| Formula | Space group | Theory | m*_cond (p = 10²¹ cm⁻³, T = 600 K) [mₑ] | Thermopower at 600 K for hole doping of 10²¹ cm⁻³ within the constant scattering time approximation [uV/K] | n-type PF_best/PF_worst at 600 K and the optimal doping for the best axis | p-type power factor anisotropy at 600 K (best-axis peak over worst-axis value at the same doping) | Nv*K* (n-type, n = 10²¹ cm⁻³, T = 600 K) | Fermi surface complexity factor at a hole concentration of 10²¹ cm⁻³ and 600 K |
|---|---|---|---|---|---|---|---|---|
| Cs₂TiO₃ | Cmcm, No. 63 | Boltzmann transport at a constant relaxation time (r²SCAN's bands fitted to HSE06's, with spin-orbit coupling) | 5.49 | 241 | 5.8 | 4.9 | 0.7 | 1.4 |